r²SCAN+U predicts that triclinic Cr4O3F9 (P1) has a C44 of 84.9 GPa, a C55 of 83.3 GPa, a C66 of 56.7 GPa, a C14 of -46.0 GPa, a C15 of -1.2 GPa and a C16 of 0.3 GPa.

r²SCAN predicts that tetragonal Zn6PtPd (P4/mmm) (remark: metallic, and in good metals electrons carry most of the heat) has a Pugh's ratio B/G of 3.28, a longitudinal sound velocity vL of 4.36 km/s, a sound velocity vT (shear mode) of 2.03 km/s, an average elastic wave velocity vm of 2.29 km/s, a characteristic Debye temperature Θ of 283 K and a minimum phonon thermal conductivity of 0.81 W/m-K.

r²SCAN gives tetragonal CoNaH4 (P4/mmm) a total magnetic moment per atom of 0.00 μ_B/atom.

r²SCAN+rVV10 gives monoclinic NdK2P2S7 (P21/c) a me* of 1.30 mₑ.

HSE gives cubic FeYBa2O6 (Fm-3m) a largest magnitude of the magnetisation integrated over one Fe-centred atomic sphere of 2.75 μ_B.

r²SCAN+rVV10 predicts that orthorhombic IrBaSb2 (Cmcm) has a G of 35.1 GPa, an E of 91.1 GPa, a Poisson ratio (ν) of 0.30, a density of 8.80 g cm⁻³, a bulk modulus B of 74.1 GPa and a universal anisotropy of 0.09.

r²SCAN gives Ti3MnRh2 (P4/mmm) a bulk elastic modulus of 204 GPa.

r²SCAN with HSE06 band edges predicts that a substitutional Cl impurity at the O site in monoclinic Ti2In2O7 (C2/m) (crystallographic position 8j, x/a = 0.23, y/b = 0.17, z/c = 0.21) (remark: further charges may be stable) has a trap level Et − Ev (0/+1) of 3.79 eV and a trap depth Ec − Et (0/+1) of 1.08 eV.